First-principles data

- Si2N2O glass, Si_N center, mean over sites, Fermi level at the valence band's top, against Si and N2 molecules: r2SCAN (remark: the same calculation in HSE06 failed its lab check in oxides; a learned potential made the glass; a lower structure may be missing) formation energy of the defect with charge +2 4.99 eV, formation energy of the defect with charge +1 4.81 eV, formation energy of the defect with charge 0 5.99 eV, formation energy of the defect with charge -1 7.36 eV
- La2YHfP4 [P2/m]: r2SCAN electron occupation of the 5d subshell per lanthanum atom 2.1, electron occupation of the 4f subshell per lanthanum atom 0.2, E_F-referenced center of mass of the occupied La 4f partial DOS -2.13 eV, electron occupation of the 4d subshell per yttrium atom 2.0, electron occupation of the 5d subshell per hafnium atom 2.7, electron occupation of the 3p subshell per phosphorus atom 3.9
- HfTiSnO6 [#102]: r2SCAN electric field gradient V_zz at Hf 17.5 ×10²¹ V/m², asymmetry parameter of the electric field gradient at Hf 0.28, Hf NQCC (absolute value) 1429 MHz, highest nuclear quadrupole resonance frequency of hafnium 304 MHz, electric field gradient V_zz at Ti 2.12 ×10²¹ V/m², asymmetry parameter of the electric field gradient at Ti 0.69
- Tl2Cr2AsS6 [#12]: r²SCAN with spin–orbit coupling Cr orbital magnetic moment (spin quantization axis along b) -0.022 Bohr magnetons
- KNaLaNbO5 [#129], at 300 K: r2SCAN lattice heat conductivity 2.8 W/m·K, phonon thermal conductivity of the isotopically pure crystal 2.8 W/m·K, κ_lat (grain size 100 nm) 2.1 W/m·K, lattice heat diffusivity 1.3 mm²/s, ρc_v 2.19 MJ/(m³ K), C_v-weighted anharmonic phonon linewidth as % of frequency 4.4
- YAg4Au [#216]: r2SCAN E_f -0.23 eV atom⁻¹
- RhCu3H [#74]: r2SCAN V/N 10.3 Å^3/atom
- normal spinel Mg2TiO4 [Fd-3m], (110) surface, ending in half a plane of MgO2 over MgTiO2, from the bulk band edges: HSE06 valence band maximum below the vacuum level 8.10 eV